Calculated properties

crystal; space group; method; result
LaRu2Zn3; P6/mmm; r2SCAN meta-GGA; "orbital-resolved DOS at EF for La 5d (eV⁻¹ per La atom) 0.61; orbital-resolved DOS at EF for La 4f (eV⁻¹ per La atom) 0.079; orbital-resolved DOS at EF for Ru 4d (eV⁻¹ per Ru atom) 1.15; orbital-resolved DOS at EF for Zn 3d (eV⁻¹ per Zn atom) 0.018"
CaMgCu₂Ga₂; P3̄m1, no. 164; r2SCAN meta-GGA; "orbital-resolved DOS at EF for Ca 3d (eV⁻¹ per Ca atom) 0.41; orbital-resolved DOS at EF for Cu 3d (eV⁻¹ per Cu atom) 0.084; orbital-resolved DOS at EF for Ga 4s (eV⁻¹ per Ga atom) 0.034; orbital-resolved DOS at EF for Ga 4p (eV⁻¹ per Ga atom) 0.57"
Er₂Fe₁₂P₇; Pm, no. 6; r2SCAN meta-GGA; "orbital-resolved DOS at EF for Er 5d (eV⁻¹ per Er atom) 0.27; orbital-resolved DOS at EF for Fe 3d (eV⁻¹ per Fe atom) 0.66; orbital-resolved DOS at EF for P 3p (eV⁻¹ per P atom) 0.12"
TaNb₄Ni₄P₄; I4/m, no. 87; r2SCAN meta-GGA; "orbital-resolved DOS at EF for Ta 5d (eV⁻¹ per Ta atom) 0.35; orbital-resolved DOS at EF for Nb 4d (eV⁻¹ per Nb atom) 0.61; orbital-resolved DOS at EF for Ni 3d (eV⁻¹ per Ni atom) 0.45; orbital-resolved DOS at EF for P 3p (eV⁻¹ per P atom) 0.094"